Simulation summary

## spinel ZnNi2O4
DFT-PBEsol results
magnetic moment: 2.00 μB/formula unit

## IrCr2SbO8 (Cmmm, #65)
DFT (LDA) results
remark: another spin order may be lower
magnetic moment: 4.03 μB/formula unit

## Be2C (Fm-3m)
HSE06+D3 results
magnetic moment: 0.00 μB/formula unit

## InCrO3 (Pnma, #62)
DFT-PBE results
magnetic moment: 0.00 μB/formula unit